Calculated properties

| Compound | Symmetry | Functional | Result | measured |
|---|---|---|---|---|
| π-SnS | - | HSE06 | calculated least direct gap 1.98 eV | SnS (cubic, P213): optical gap = 1.67 eV (film) |
| Cu2Ga2SeSTe2 | C2 | HSE06 | highest zone-centre vibration of the computed cell 311.0 cm⁻¹; energy of mixing from CuGaSTe and CuGaSeTe in the I212121 structure -1.297 meV/atom | - |